DFT results

Pb2Ti2O5S [Amm2] | PBE+U | cell volume V (Z = 2) 322.2 Å³ | volume per atom 16.11 Å³
TaAg$_{3}$ [P$\bar{6}$m2] | PBEsol | volume of the conventional unit cell 67.62 Å³ | number of atoms in the cell 4